compound & space group & functional & remark & magnetic moment [μB/formula unit] \\
\hline
Ir2CoPt & P4mm & HSE06 hybrid DFT & doubtful; other calculations of this phase find no net moment & 1.88 \\
CdTa2O6 & Pbcn & r2SCAN meta-GGA & - & 0.00 \\
La2FeAlO6 & I4/m & DFT (PBEsol) & doubtful; another spin order may be lower & 1.0 \\
K2Al2Te3S & C2 & r2SCAN+rVV10 & - & 0.00 \\
Y6ZrN6F2 & R-3m & r2SCAN+rVV10 & - & 0.00 \\
MgRuSn4 & I4/mcm & DFT (PBE) & - & 0.00 \\
L12 VPd3 & - & DFT (PBEsol) & other calculations of this phase find no net moment & 1.20 \\
Cs2Ba3Cu2Sb2S10 & C2/m & r2SCAN+rVV10 & - & 0.00 \\
Be3AlN3 & R3m & r2SCAN meta-GGA & - & 0.00 \\
LaCuSn & P63/mmc & r2SCAN meta-GGA & - & 0.00 \\
La2Be2O5 & C2/c & HSEsol & - & 0.00 \\
Sc3ZnB4 & P-6m2 & r2SCAN meta-GGA & - & 0.00 \\
BaSr3Ti4O12 & P4/mmm & r2SCAN meta-GGA & - & 0.00 \\
CoAl & P213 & DFT (PBEsol) & - & 0.00 \\
Pd2IrTe3 & Pnma & r2SCAN meta-GGA & - & 0.00 \\
Be2(CO3)F2 & P321 & r2SCAN+rVV10 & - & 0.00 \\
Ba2LaCoO6 & Fm-3m & r2SCAN+SOC & another spin order may be lower & 2.0 \\
K2CdCrF7 & Imma & PBE+U & another spin order may be lower & 3.00 \\
Nb2MoGaN & Cmcm & r2SCAN meta-GGA & - & 0.00 \\
R-Nb2O5 & - & r2SCAN+rVV10 & - & 0.00 \\
KBeP & P213 & r2SCAN meta-GGA & - & 0.00 \\
Na2RuBr6 & R-3 & optPBE-vdW & another spin order may be lower & 2.00 \\
VFe4Zn & F-43m & r2SCAN meta-GGA & - & 7.0 \\
CuSiO3 & Pmma & PBE0 & not the ground state & 1.0 \\
Ta5VRu6 & Immm & r2SCAN meta-GGA & - & 0.00 \\
K2PbIn2O6 & Cmcm & r2SCAN meta-GGA & - & 0.00 \\
BaMnGe & P4/nmm & r2SCAN meta-GGA & - & 0.00 \\
Mn4Ni5 & I4/mmm & HISS & not the ground state & 18.77 \\
Ba2CaV3O9 & C2/m & PBE+U & another spin order may be lower & 3.0 \\
Sr3NiCu3 & C2/m & r2SCAN meta-GGA & - & 0.00 \\
Cs2HgF4 & I4/mmm & r2SCAN+rVV10 & - & 0.00 \\
CaCrO3 & Pm-3m & SCAN+rVV10 & not the ground state & 2.0 \\